## Nb$_{2}$FeNiSn$_{2}$ (I-42d)
DFT-r2SCAN results
cell volume: 421.9 Å³
number of formula units Z: 4

## RhPd$_{4}$Zn$_{5}$ (P4/mmm)
DFT-PBEsol results
cell volume V: 135.9 Å³
number of atoms in the cell: 10

## W2O2Se5 (C2/c)
r²SCAN+rVV10 results
unit-cell volume (Z = 4): 803.5 Å³

## WNb (Cmmm)
PET-OMat-S (machine-learned potential) results
unit cell volume (Z = 2): 68.34 Å³

## MnNiSn (P6$_{3}$/mmc)
MACE-MPA-0 (machine-learned potential) results
unit cell volume: 92.33 Å³
number of atoms in the cell: 6

## Ti$_{3}$CSe (Cmcm)
DFT-PBEsol results
cell volume: 268.0 Å³
number of formula units Z: 4

## ZnAuGaS3 (Cm)
r²SCAN+rVV10 results
unit cell volume (Z = 2): 244.0 Å³

## Hf3SnO8 (P1)
DFT-r2SCAN results
unit-cell volume: 139.9 Å³
number of formula units Z: 1